DFT results

- Ba3 Gd2 Mo1 O9 [C2/c, no. 15]: r²SCAN EFG Vzz (Gd) 2.23 ×10²¹ V/m², Gd quadrupolar asymmetry parameter ηQ 0.11, Gd quadrupolar coupling magnitude 68.3 MHz, highest zero-field quadrupole resonance frequency of the Gd nuclei 34.2 MHz, EFG Vzz (Mo) 1.92 ×10²¹ V/m², Mo quadrupolar asymmetry parameter ηQ 0.77
- Co3 Ga2 La1 [P6/mmm, no. 191]: r²SCAN EFG Vzz (La) 7.06 ×10²¹ V/m², La quadrupolar asymmetry parameter ηQ 0.00, La quadrupolar coupling magnitude 35.2 MHz, highest zero-field quadrupole resonance frequency of the La nuclei 7.54 MHz, EFG Vzz (Co) 4.84 ×10²¹ V/m², Co quadrupolar asymmetry parameter ηQ 0.95